Task: estimate the DFT-r2SCAN result for NiCN2 (Pnnm, orthorhombic).
Answer: volume of the conventional unit cell 76.16 Å³ and number of formula units Z 2

Q: What does DFT-r2SCAN give for Be4Te3O (P-43m, cubic)?
A: The volume of the unit cell (Z = 1) is 141.8 Å³.